First-principles data

We ran PET-OMat-S (machine-learned potential) on rhombohedral CuTi$_2$Zn$_3$ (No. 166) and found that its unit cell volume (hexagonal axes) is 267.6 Å³ and its number of formula units Z is 3.
When monoclinic AgCo$_2$In$_4$Ti$_4$ (No. 10) is calculated with BEEF-vdW, the unit cell volume (11 atoms) is 199.9 Å³.
We ran PBE on KSrLaTeO6 (F-43m) and found that its unit cell volume is 617.1 Å³, its number of atoms in the cell is 40 and its volume per atom is 15.43 Å³.
We ran r2SCANh on monoclinic K$_3$LiNa$_2$O$_6$Te (No. 9) and found that its unit cell volume is 735.8 Å³ and its number of atoms in the cell is 52.
When tetragonal Mg$_2$Ni (No. 140) is calculated with LDA, the unit cell volume (Z = 4) is 193.1 Å³ and the volume per atom is 16.09 Å³.
When ZrZnIn (Amm2) is calculated with r2SCAN, the unit cell volume (12 atoms) is 236.2 Å³.
When tetragonal GeRhSi$_2$Th (No. 107) is calculated with r2SCAN, the unit cell volume is 182.1 Å³ and the number of formula units Z is 2.
We ran SG4 on orthorhombic Al$_2$Ga$_2$RuSc$_3$Zn (No. 38) and found that its unit cell volume (18 atoms) is 309.7 Å³ and its volume per atom is 17.21 Å³.
We ran r2SCAN on KLuMo2O8 (P-3m1) and found that its unit cell volume is 219.6 Å³, its number of atoms in the cell is 12 and its volume per atom is 18.30 Å³.
We ran r2SCAN on trigonal Si$_2$Sn (No. 164) and found that its unit cell volume is 145.9 Å³ and its number of atoms in the cell is 6.
We ran vdW-DF3-opt2 on Pt5Te (C2/m) and found that its unit cell volume (Z = 2) is 198.5 Å³ and its volume per atom is 16.54 Å³.
When KMgTeI (P3m1) is calculated with PET-OMAD-S (machine-learned potential), the unit cell volume (Z = 1) is 148.9 Å³.
We ran PBEsol on tetragonal Cd$_5$NiTi$_2$ (No. 139) and found that its unit cell volume (16 atoms) is 279.2 Å³ and its volume per atom is 17.45 Å³.
We ran optB86b-vdW+U on trigonal N$_3$YZr$_2$ (No. 164) and found that its unit cell volume is 76.13 Å³ and its number of formula units Z is 1.
When tetragonal GaSnV$_4$ (No. 123) is calculated with SevenNet-l3i5 (machine-learned potential), the unit cell volume (6 atoms) is 90.51 Å³.
We ran r2SCAN on Rb3KSe2 (R-3m) and found that its unit cell volume (hexagonal axes) is 872.6 Å³ and its number of atoms in the cell is 18.
When Fr2SiS4 (C2/m) is calculated with r2SCAN+rVV10, the unit cell volume is 903.6 Å³ and the number of atoms in the cell is 28.
We ran r2SCAN+rVV10 on monoclinic MoO$_5$W (No. 7) and found that its unit cell volume is 658.6 Å³ and its number of formula units Z is 8.
When monoclinic SeSn$_2$Te (No. 14) is calculated with r2SCAN+rVV10, the unit cell volume is 478.7 Å³ and the number of formula units Z is 4.
We ran r2SCAN on orthorhombic CGdRu$_2$Si (No. 63) and found that its unit cell volume is 302.4 Å³ and its number of atoms in the cell is 20.
When orthorhombic AgBr$_2$Cu$_2$I$_2$ (No. 35) is calculated with PBEsol, the unit cell volume is 401.2 Å³ and the number of formula units Z is 2.
We ran r2SCAN on monoclinic Fe$_2$GaMnN (No. 12) and found that its unit cell volume (Z = 2) is 115.2 Å³.
We ran r2SCAN on Sc2Rh2IrZn (P-3m1) and found that its unit cell volume (6 atoms) is 91.98 Å³.
We ran r2SCAN on Ti2FeNi3ZnSn (R3m) and found that its unit cell volume (hexagonal axes, 24 atoms) is 319.0 Å³.
We ran WC on rhombohedral AsCsF$_6$ (No. 166) and found that its unit cell volume (hexagonal axes) is 396.2 Å³ and its number of atoms in the cell is 24.
When trigonal Ba$_6$Ca$_3$N$_2$Sb$_2$Si (No. 164) is calculated with r2SCAN+rVV10, the unit cell volume (14 atoms) is 426.4 Å³.
We ran r2SCAN on orthorhombic Ca$_2$MoO$_4$ (No. 55) and found that its unit cell volume is 177.1 Å³ and its number of formula units Z is 2.
We ran r2SCAN on orthorhombic PbPt$_2$Zr$_5$ (No. 63) and found that its unit cell volume (Z = 4) is 678.1 Å³.
We ran rSCAN on cubic HgLuSn (No. 216) and found that its unit cell volume (Z = 4) is 320.2 Å³.
We ran MACE-MPA-0 (machine-learned potential) on orthorhombic BNi (No. 62) and found that its unit cell volume is 63.51 Å³, its number of formula units Z is 4 and its volume per atom is 7.939 Å³.
When MnNi2 (I41/amd) is calculated with r2SCAN, the unit cell volume is 276.2 Å³ and the number of formula units Z is 8.
We ran MACE-MPA-0 (machine-learned potential) on cubic Ba$_2$DyS$_6$Sb (No. 225) and found that its unit cell volume (40 atoms) is 1073 Å³.